Simulation summary

At the DFT (PBE) level, tetragonal BaCd<sub>2</sub>P<sub>2</sub> (#141) shows a magnetic moment of 0.00 μB/formula unit.
According to r2SCAN+rVV10, NiTe3 (Pnnm) has a magnetic moment of 0.00 μB/formula unit.
According to r2SCAN+rVV10, trigonal Mg<sub>2</sub>HgTe<sub>3</sub> (#156) has a magnetic moment of 0.00 μB/formula unit.
At the DFT (PBE) level, hexagonal LaCeSi<sub>4</sub> (#191) shows a magnetic moment of 0.00 μB/formula unit.
At the r2SCAN+rVV10 level, MgBr2 (Pnma) shows a magnetic moment of 0.00 μB/formula unit.
At the RPBE level, hexagonal Sc<sub>2</sub>Al (#194) shows a magnetic moment of 0.00 μB/formula unit.
At the DFT (r2SCAN) level, monoclinic Ca<sub>2</sub>HfTiO<sub>6</sub> (#14) shows a magnetic moment of 0.00 μB/formula unit.
At the r2SCAN+rVV10 level, RbNa2YI6 (C2) shows a magnetic moment of 0.00 μB/formula unit.
At the PBE+U level, monoclinic MnSn<sub>9</sub>O<sub>20</sub> (#12) (remark: another spin order may be lower) shows a magnetic moment of 3.0 μB/formula unit.
At the r2SCANh level, rhombohedral Ni<sub>3</sub>TeO<sub>6</sub> (#148) shows a magnetic moment of 0.00 μB/formula unit.
According to vdW-DF, tetragonal TiV<sub>3</sub>Mo<sub>8</sub> (#115) (remark: another spin order may be lower) has a magnetic moment of 1.70 μB/formula unit.
According to r2SCAN+U, BeMnTiO4 (Imma) has a magnetic moment of 0.00 μB/formula unit.